Simulation summary

Compound & Space group & Functional & Remark & Total spin moment per formula unit [μB] \\
\hline
Sr₁₆CaZn₇P₁₆ & P1 & HSEsol & - & 0.00 \\
V₄CrFe₃ & P4/mmm & PBEsol & another spin order may be lower & 1.37 \\
Ta₃Si & Cmcm & r2SCAN & - & 0.00 \\
KBr₄Cl & Cmcm & r²SCAN+rVV10 & - & 0.00 \\
Ni₅Al & P6̄2m & r2SCAN & - & 2.02 \\
As3Se2 & R-3m & r²SCAN+rVV10 & - & 0.00 \\
Na₂S & P6̄2m & PBE & - & 0.00 \\
LiMnPO4 & R-3 & PW91 & not the ground state & 5.00 \\